DFT results

| compound | space group | theory | result |
|---|---|---|---|
| monoclinic Sr2CrSbO6 | P21/c | r²SCAN+U | unsigned quadrupole coupling constant (QCC) of Cr 0.772 MHz; highest NQR transition frequency for Cr 0.388 MHz; EFG tensor eigenvalue V_zz for Sb 0.71 ×10²¹ V/m²; EFG asymmetry (Sb) 0.42; unsigned quadrupole coupling constant (QCC) of Sb 9.27 MHz; highest NQR transition frequency for Sb 2.69 MHz |
| tetragonal Cs2ZrI2Br4 | I4/mmm | r²SCAN+rVV10 | unsigned quadrupole coupling constant (QCC) of Zr 15.9 MHz; highest NQR transition frequency for Zr 4.76 MHz; EFG tensor eigenvalue V_zz for I 20.0 ×10²¹ V/m²; EFG asymmetry (I) 0.00; unsigned quadrupole coupling constant (QCC) of I 333 MHz; highest NQR transition frequency for I 99.9 MHz |
| monoclinic Ti2VZn2 | C2/m | r²SCAN | unsigned quadrupole coupling constant (QCC) of V 5.04 MHz; highest NQR transition frequency for V 1.05 MHz; EFG tensor eigenvalue V_zz for Zn 3.81 ×10²¹ V/m²; EFG asymmetry (Zn) 0.74; unsigned quadrupole coupling constant (QCC) of Zn 11.3 MHz; highest NQR transition frequency for Zn 3.11 MHz |
| monoclinic Sr3Hf2ZrAs6 | C2/m | r²SCAN | unsigned quadrupole coupling constant (QCC) of Zr 6.89 MHz; highest NQR transition frequency for Zr 2.07 MHz |
| rhombohedral ScHf2Co9 | R-3m | r²SCAN | unsigned quadrupole coupling constant (QCC) of Hf 596 MHz; highest NQR transition frequency for Hf 128 MHz |
| triclinic (C12H14N2)Br2 | P-1 | r²SCAN+rVV10 | unsigned quadrupole coupling constant (QCC) of Br 11.1 MHz; highest NQR transition frequency for Br 6.09 MHz |
| orthorhombic CuScGeSe3 | Cmcm | r²SCAN | unsigned quadrupole coupling constant (QCC) of Sc 6.68 MHz; highest NQR transition frequency for Sc 1.39 MHz; EFG tensor eigenvalue V_zz for Ge -0.75 ×10²¹ V/m²; EFG asymmetry (Ge) 0.81; unsigned quadrupole coupling constant (QCC) of Ge 3.56 MHz; highest NQR transition frequency for Ge 0.560 MHz |
| orthorhombic Cs2Ag2TiSe4 | C222 | r²SCAN+rVV10 | unsigned quadrupole coupling constant (QCC) of Ti 7.77 MHz; highest NQR transition frequency for Ti 1.66 MHz; EFG tensor eigenvalue V_zz for Se 9.16 ×10²¹ V/m²; EFG asymmetry (Se) 0.72 |
| tetragonal Ti2Mo2Rh | I4/mmm | r²SCAN | unsigned quadrupole coupling constant (QCC) of Mo 2.05 MHz; highest NQR transition frequency for Mo 0.615 MHz; EFG tensor eigenvalue V_zz for Rh -6.51 ×10²¹ V/m²; EFG asymmetry (Rh) 0.00 |
| trigonal MgPdInSn | P3m1 | r²SCAN | unsigned quadrupole coupling constant (QCC) of Pd 27.4 MHz; highest NQR transition frequency for Pd 8.22 MHz; EFG tensor eigenvalue V_zz for In -19.5 ×10²¹ V/m²; EFG asymmetry (In) 0.00; unsigned quadrupole coupling constant (QCC) of In 364 MHz; highest NQR transition frequency for In 60.7 MHz |
| orthorhombic BaCa2MgSe4 | Cmcm | r²SCAN+rVV10 | unsigned quadrupole coupling constant (QCC) of Ca 1.06 MHz; highest NQR transition frequency for Ca 0.225 MHz; EFG tensor eigenvalue V_zz for Mg -0.119 ×10²¹ V/m²; EFG asymmetry (Mg) 0.99; unsigned quadrupole coupling constant (QCC) of Mg 0.573 MHz; highest NQR transition frequency for Mg 0.152 MHz |
| monoclinic C3H6AuIN2S | P21/c | r²SCAN+rVV10 | unsigned quadrupole coupling constant (QCC) of I 931 MHz; highest NQR transition frequency for I 279 MHz |
| rhombohedral Ba7In(BO3)6 | R-3 | r²SCAN | unsigned quadrupole coupling constant (QCC) of B 2.56 MHz; highest NQR transition frequency for B 1.29 MHz |
| LaEu2Rh | Cmcm | r²SCAN | unsigned quadrupole coupling constant (QCC) of Eu 131 MHz; highest NQR transition frequency for Eu 38.9 MHz; EFG tensor eigenvalue V_zz for Rh -13.0 ×10²¹ V/m²; EFG asymmetry (Rh) 0.37 |
| tetragonal SrRhGeN | P4/nmm | r²SCAN | unsigned quadrupole coupling constant (QCC) of N 1.28 MHz; highest NQR transition frequency for N 0.960 MHz |
| tetragonal Cs5CuO2Se | P4/mmm | r²SCAN+rVV10 | unsigned quadrupole coupling constant (QCC) of O 3.57 MHz; highest NQR transition frequency for O 1.07 MHz; EFG tensor eigenvalue V_zz for Se -1.15 ×10²¹ V/m²; EFG asymmetry (Se) 0.00 |